ScGaLi2O4 (C2/m) by PET-OMat-S (machine-learned potential) => unit-cell volume 157.2 Å³, number of atoms in the cell 16, volume per atom 9.828 Å³
Sn3Cu (Pm-3m) by DFT-r2SCAN => cell volume V 93.16 Å³, number of atoms in the cell 4
Sc2Ge2Te5 (R-3m) by r²SCAN+rVV10 => unit cell volume (hexagonal axes) 799.2 Å³, number of atoms in the cell 27
Hf16Ta2CdGa4C12Bi4 (P2/m) by r²SCAN+rVV10 => unit cell volume 661.4 Å³, number of formula units Z 1, volume per atom 16.96 Å³
Ca4GeBr4 (P-43m) by DFT (LDA) => conventional cell volume (Z = 1) 295.3 Å³
zinc telluride (P6_422) by DFT (LDA) => unit cell volume 148.1 Å³, number of formula units Z 3, volume per atom 24.69 Å³
anti-CdI2-type tantalum hemicarbide by MACE-MPA-0 (machine-learned potential) => unit cell volume (3 atoms) 41.46 Å³
ZrMo4STe9 (Cm) by rVV10 => cell volume V (Z = 2) 801.5 Å³
B1 vanadium carbide by DFT-HSE06 => unit cell volume 69.37 Å³, number of atoms in the cell 8
Nb3Cr3Ga2 (R32) by DFT-PBEsol => volume of the conventional unit cell (hexagonal axes, 24 atoms) 342.4 Å³
PtNi2Ge4 (R-3m) by r²SCAN+rVV10 => unit cell volume (hexagonal axes) 317.2 Å³, number of formula units Z 3
TiZrGe2Si2 (F222) by PET-OMAD-S (machine-learned potential) => cell volume 380.7 Å³, number of formula units Z 4, volume per atom 15.86 Å³
CdSiP2 (I-42d) by AM05 => cell volume 335.4 Å³, number of atoms in the cell 16
CaY3 (P-6m2) by DFT-PBEsol => volume of the conventional unit cell 131.8 Å³, number of formula units Z 1
SnAuAg2 (P3m1) by DFT-PBEsol => unit cell volume 75.43 Å³, number of formula units Z 1
ZnNi2O4 (Fd-3m) by PET-OMat-S (machine-learned potential) => cell volume V 578.8 Å³, number of formula units Z 8, volume per atom 10.34 Å³
FeNi (R-3m) by DFT-PBEsol => conventional cell volume (hexagonal axes) 64.67 Å³, number of atoms in the cell 6
LaBiFe2O6 (R3) by CHGNet 0.3.0 (machine-learned potential) => unit cell volume (hexagonal axes, Z = 3) 380.9 Å³
SnCuNi2 (Fm-3m) by PET-OMat-S (machine-learned potential) => conventional cell volume 212.8 Å³, number of formula units Z 4, volume per atom 13.30 Å³
HfSc6GeN (F-43m) by PET-OMat-S (machine-learned potential) => volume of the conventional unit cell (36 atoms) 723.6 Å³
RbICl (P-1) by DFT-HSE06 => unit cell volume (Z = 2) 257.7 Å³, volume per atom 42.95 Å³
AuMg2Li (Fm-3m) by DFT-r2SCAN => cell volume V (16 atoms) 278.7 Å³, volume per atom 17.42 Å³
Co2WNb3Si4 (C2) by optB86b-vdW => cell volume (20 atoms) 277.1 Å³, volume per atom 13.86 Å³
Nb6AlGa (Pm-3) by DFT-r2SCAN => unit cell volume 138.0 Å³, number of atoms in the cell 8, volume per atom 17.26 Å³